When NiCoVSe₄ (space group No. 74) is calculated with DFT-r2SCAN, the unit cell volume is 542.9 Å³ and the number of atoms in the cell is 28.

When ordered Zr₂Sn₀.₅Ge₀.₅ (space group No. 124) is calculated with DFT-r2SCAN, the unit cell volume is 257.6 Å³ and the number of atoms in the cell is 12.

When SrGa2Sb2O7 (space group R32) is calculated with r2SCAN+rVV10, the unit cell volume (hexagonal axes, 36 atoms) is 598.3 Å³ and the volume per atom is 16.62 Å³.

We ran DFT-r2SCAN on Ni₂Rh₄IrPt₂ (space group No. 12) and found that its unit cell volume is 244.8 Å³, its number of atoms in the cell is 18 and its volume per atom is 13.60 Å³.

We ran PET-OMat-S (machine-learned potential) on Mn₂Fe₃Co₃ (space group No. 25) and found that its unit cell volume is 82.02 Å³ and its number of atoms in the cell is 8.

We ran r2SCAN+U on Na₅Fe₃O₈ (space group No. 12) and found that its unit cell volume is 341.8 Å³, its number of atoms in the cell is 32 and its volume per atom is 10.68 Å³.

We ran PET-OMAD-S+D3(BJ) (machine-learned potential) on Sb2S3 (space group C2/m) and found that its unit cell volume is 436.1 Å³, its number of formula units Z is 4 and its volume per atom is 21.81 Å³.

We ran PET-MAD-S 1.6 (machine-learned potential) on ZnSiBi2 (space group R3m) and found that its unit cell volume (hexagonal axes, 12 atoms) is 371.9 Å³.

When MoPt₂ (space group No. 71) is calculated with PET-OMat-S (machine-learned potential), the unit cell volume is 92.16 Å³ and the number of formula units Z is 2.

We ran DFT-PBE on MoSTe (space group No. 216) and found that its unit cell volume is 1100 Å³, its number of formula units Z is 16 and its volume per atom is 22.91 Å³.

We ran DFT-r2SCAN on Ba₂CaReO₆ (space group No. 87) and found that its unit cell volume (20 atoms) is 295.2 Å³ and its volume per atom is 14.76 Å³.

We ran PBE+D3 on KF (space group No. 225) and found that its unit cell volume (8 atoms) is 156.0 Å³.